First-principles data

crystal	symmetry	system	theory	result	measured
MgSrBaAs2	Cmc21, no. 36	at 300 K	r²SCAN+rVV10	median mean free path of heat carriers 28 nm; median phonon group velocity (heat-carrying modes) 2.0 km s⁻¹; median heat-carrier lifetime 13 ps	-
AlZn2Cu	Pmmn, no. 59	-	r2SCAN	Re ε_r at 633 nm wavelength -7.7; imaginary permittivity ε″ at 633 nm 47	-
Bi4RhNiLa2	P-4m2, no. 115	-	r²SCAN+rVV10	centre of gravity of the occupied Rh 4d states with respect to the Fermi energy -2.33 eV; Bi 6s orbital occupancy per atom 1.7; centre of gravity of the occupied Bi 6s states with respect to the Fermi energy -11.04 eV; Bi 6p orbital occupancy per atom 3.3; centre of gravity of the occupied Bi 6p states with respect to the Fermi energy -2.78 eV	-
Ba5P2O2	Ima2, no. 46	electrons in the conduction band	HSE06 + SOC	thermopower at 600 K for a doping level of 1e+18 cm⁻³ -476 μV/K; thermopower at 600 K for a doping level of 1e+19 cm⁻³ -284 μV/K; thermopower at 600 K for a doping level of 1e+20 cm⁻³ -140 μV/K; thermopower at 600 K for a doping level of 1e+21 cm⁻³ -57 μV/K	-
In7Te10	R32, no. 155	-	HSE06	intrinsic σ/τ at 900 K 0.00016 ×10¹⁸ per Ω m s	-
GaCuSe2	P3m1, no. 156	-	r2SCAN	formation energy per atom -0.48 eV per atom	GaCuSe2 (I-42d): formation enthalpy = -316.6 kJ/mol
Zr3(AsO4)4(O2)2	P-1	-	r²SCAN shifted to the HSE06 gap	direct optical absorption onset E_onset at 1 μm⁻¹ 3.24 eV; theoretical energy difference ΔE (absorption onset minus band gap) 0.08 eV; direct optical absorption onset E_onset at 10 μm⁻¹ 6.88 eV; direct absorption coefficient at 589 nm 0.00 per μm; ideal PCE at 0.5 μm absorber thickness (direct transitions only) 2.1 %	-
Bi2SeS2	R-3m, no. 166	-	r²SCAN+rVV10	mass per unit volume 6.86 g/cm^3; E_compound − E_competing phases 42 meV/atom; E_coh 3.20 eV per atom	-
CsK2Sb	Fm-3m	Fe on K's site	r²SCAN+rVV10 with HSE06 band edges	transition level ε(1+/1−) measured from the VBM 0.95 eV; transition level ε(1+/1−) measured down from the CBM 0.82 eV	-
Sc2Br3	C2/m, no. 12	-	HSE06	theoretical bandgap 1.09 eV	-
HP2-SiS2(10-1) surface	-	top layer Si, then 4 S, from the bulk band edges	r2SCAN	surface ionization potential (IP) 7.20 eV	-
Hf2MgO5	Cmcm, no. 63	Hf-on-Mg antisite (Hf_Mg)	r²SCAN with HSE06 band edges	unpaired-electron count n_unp at a net charge of +2 0.00; unpaired-electron count n_unp at a net charge of 0 0.00; unpaired-electron count n_unp at a net charge of -1 1; unpaired-electron count n_unp at a net charge of -2 0.00; unpaired-electron count n_unp at a net charge of -3 1; unpaired-electron count n_unp at a net charge of -4 0.00	-
ZrPt5Ga	P4/mmm	-	r2SCAN	Re ε_r at 633 nm wavelength 26; imaginary permittivity ε″ at 633 nm 37	-
Al5GaP3As3	Pmm2, no. 25	neutral P-on-Al antisite (P_Al) (site 5 of 5), 24-atom cell	r2SCAN	average nearest-neighbor outward relaxation at the defect site 0.054 Å; largest displacement magnitude among host-lattice atoms 0.062 Å	-
BiAgSbS4	Imma, no. 74	-	r²SCAN+rVV10	ρλ along the worst axis 43.2 ×10⁻¹⁶ Ω m²	-
CuLa2Si3	P-6m2, no. 187	on the lattice of La2AgSi3	r2SCAN	isotropically averaged Drude plasma energy 3.773 eV; ab-plane unscreened plasma frequency 4.520 eV; Drude ħω_p (c-axis component) 1.355 eV; (ρλ)_avg over directions 20.38 10⁻¹⁶ Ω m²; ρλ perpendicular to the c-axis 14.43 10⁻¹⁶ Ω m²; ρ × λ parallel to the c axis 115.9 10⁻¹⁶ Ω m²	-